Computed values

intermetallic Ta₃Co (Pm3̄n, no. 223) was studied in r2SCAN meta-GGA, where its states at the Fermi level equals 0.50 per eV per atom.